Within Meep, on r2SCAN, Fe2MoB4 (Immm, orthorhombic) is found to have a photomask dense-line image contrast of 96.9 % and a mask ΔBF between two pitches of 5.5 nm. Within Meep, on r2SCAN, ReMoSi2 (P4mm, tetragonal) is found to have a photomask dense-line image contrast of 96.9 % and a mask ΔBF between two pitches of 5.4 nm.